DFT results

| compound | space group | functional | remark | result |
|---|---|---|---|---|
| monoclinic fergusonite-type holmium orthoniobate | - | r2SCAN | - | volume of the unit cell (Z = 4) 290.9 Å³; volume per atom 12.12 Å³ |
| HgMnTe2 | P3m1 | PBEsol | not the ground state | unit cell volume 129.1 Å³; number of formula units Z 1; volume per atom 32.27 Å³ |